crystal, space group, functional, result
La3C2I, "P-3m1, trigonal", GGA-PBE, unit cell volume 152.7 Å³; number of atoms in the cell 6; volume per atom 25.45 Å³
Gd7Cu16AuO32, P1, r2SCAN+U, volume of the conventional unit cell 622.2 Å³; number of formula units Z 1; volume per atom 11.11 Å³
Ag2Ga, "P-62m, hexagonal", r2SCAN+rVV10, volume of the unit cell (Z = 3) 148.1 Å³
TiTa3, "Fm-3m, cubic", AM05, unit cell volume 277.5 Å³; number of formula units Z 4